First-principles data

Calculations on MgCu2-type CaAl2 with phonons alone in r²SCAN, at 300 K yield a r2SCAN electron mean free path at 300 K of 12.0 nm.